Computed values

DFT (r2SCAN) run on Ba7La in #225 finished: plasma frequency = 2.08 eV, rms Fermi velocity = 3.11 ×10⁵ m/s, resistivity times mean free path = 38.4 ×10⁻¹⁶ Ω m², spin polarisation of current = 42 %
r²SCAN+U run on Ba3CaFe2O9 in #194 finished: Neel temperature = 21 K, mean field temperature = 52 K, Curie Weiss temperature = -80 K, magnon bandwidth = 11 meV, fastest magnon speed = 6.1 km/s, slowest magnon speed = 1.2 km/s
r²SCAN+rVV10 run on CuP2WSe6 in #5 (remark: doubtful: a missing or small moment may come from starting with too little spin, or none) finished: density of states within about 0.2 eV of the Fermi level = 0.514 states/eV per atom
DFT (r2SCAN) run on PdAuZn in #8 finished: lowest optical phonon at the zone centre (negative if imaginary) = 65.56 cm⁻¹
DFT (r2SCAN) run on Hf4S in #13 finished: elastic constant (C46) = 26.2 GPa
r²SCAN+SOC run on La4Ga2O9 in #14, CB electrons finished: Seebeck coefficient at 600 K (doping 1e+18 per cm³) = -508 μV/K, Seebeck coefficient at 600 K (doping 1e+19 per cm³) = -313 μV/K, Seebeck coefficient at 600 K (doping 1e+20 per cm³) = -138 μV/K
HSE06+SOC run on NaPd3Si2 in #44 finished: undoped carriers of each sign (300 K) = 1.1e+21 per cm³, undoped carriers of each sign (600 K) = 1.1e+21 per cm³, undoped carriers of each sign (900 K) = 1.2e+21 per cm³
r²SCAN+rVV10 run on germanium selenide (GeSe) in #87 finished: field gradient Vzz (Ge) = -7.97 ×10²¹ V/m², field gradient's asymmetry (Ge) = 0.59, quadrupole coupling size (Ge) = 37.8 MHz, highest NQR line (Ge) = 6.11 MHz, field gradient Vzz (Se) = -8.58 ×10²¹ V/m², field gradient's asymmetry (Se) = 0.22